Computed values

Q: What does DFT-r2SCAN give for VCr in Imma?
A: The formation energy per atom is 0.04 eV per atom.

Q: What does DFT-r2SCAN give for Sr₂Ir₃ZnGe₄ in P4̄m2?
A: The formation energy per atom is -0.54 eV per atom.

Task: estimate the DFT-r2SCAN result for PbCdSn₄S₆ in P2/m.
Answer: formation energy per atom -0.48 eV per atom

Task: estimate the r²SCAN+U result for SrLaMnTiO₆ in P2/c.
Answer: formation energy per atom -3.23 eV per atom

Q: What does mBEEF give for NbRe in Cmmm?
A: The formation energy per atom is -0.17 eV per atom.

Task: estimate the DFT-HSE06 result for Zr₄Si₂CN in P3̄m1 (remark: doubtful: it includes the strain energy of another functional's geometry).
Answer: formation energy per atom -1.05 eV per atom

Q: What does DFT-PBEsol give for Cd₇S₂Se₂Te₃ in C2/m?
A: The formation energy per atom is -0.38 eV per atom.

Q: What does DFT-r2SCAN give for Mn₂BiSb in Pmmn?
A: The formation energy per atom is -0.14 eV per atom.